Within r2SCAN, Ni5Si3 (P63/mcm, no. 193) is found to have a mean energy for a set of vacant lattice sites of 0.62 eV.